Li₂AgBiI₆ (space group R3, #146) by r2SCAN+rVV10 → distance to the convex hull 28 meV/atom, crystal binding energy relative to isolated atoms 2.55 eV atom⁻¹, calculated density 5.40 g/cm³, DFT+SOC formation energy -0.743 eV atom⁻¹
Sr₂TcO₃N (space group Cmcm, #63) by r2SCAN → distance to the convex hull 0.0 meV/atom, crystal binding energy relative to isolated atoms 5.51 eV atom⁻¹, calculated density 5.76 g/cm³
Sc2W3O12 (space group P2/c) by r2SCAN → distance to the convex hull 23 meV/atom, crystal binding energy relative to isolated atoms 6.66 eV atom⁻¹, calculated density 6.75 g/cm³, DFT+SOC formation energy -2.761 eV atom⁻¹; vs measured: Sc2W3O12 (Pbcn): density 4440 kg/m³, formation enthalpy -4657 kJ/mol
C16H17F3N2O2 (space group P-1) by r2SCAN+rVV10 → distance to the convex hull 311 meV/atom, crystal binding energy relative to isolated atoms 4.79 eV atom⁻¹, calculated density 1.51 g/cm³
KNaAmNbO₅ (space group P4/nmm, #129) by r2SCAN → distance to the convex hull 0.0 meV/atom, crystal binding energy relative to isolated atoms 5.54 eV atom⁻¹, calculated density 5.92 g/cm³, DFT+SOC formation energy -2.794 eV atom⁻¹
glaserite-type K₃YV₂O₈ by r2SCAN → distance to the convex hull 6 meV/atom, crystal binding energy relative to isolated atoms 5.57 eV atom⁻¹, calculated density 3.17 g/cm³
C17H15BrO (space group P-1) by r2SCAN+rVV10 → distance to the convex hull 170 meV/atom, crystal binding energy relative to isolated atoms 5.08 eV atom⁻¹, calculated density 1.59 g/cm³
CsK₂CdBr₅ (space group I4/mcm, #140) by r2SCAN+rVV10 → distance to the convex hull 24 meV/atom, crystal binding energy relative to isolated atoms 2.95 eV atom⁻¹, calculated density 3.91 g/cm³
Tl4CdI6 (space group P4/mnc) by r2SCAN+rVV10 → distance to the convex hull 0.0 meV/atom, crystal binding energy relative to isolated atoms 2.51 eV atom⁻¹, calculated density 6.99 g/cm³, DFT+SOC formation energy -0.668 eV atom⁻¹
Ba₂InCrTe₅ (space group Cmc2₁, #36) by r2SCAN+rVV10 → distance to the convex hull 62 meV/atom, crystal binding energy relative to isolated atoms 3.74 eV atom⁻¹, calculated density 5.80 g/cm³, DFT+SOC formation energy -1.136 eV atom⁻¹
K₃TcO₅ (space group P3₁21, #152) by r2SCAN → distance to the convex hull 0.0 meV/atom, crystal binding energy relative to isolated atoms 4.37 eV atom⁻¹, calculated density 3.18 g/cm³
RbTiSbO4 (space group P21/m) by r2SCAN → distance to the convex hull 50 meV/atom, crystal binding energy relative to isolated atoms 5.10 eV atom⁻¹, calculated density 3.98 g/cm³, DFT+SOC formation energy -2.335 eV atom⁻¹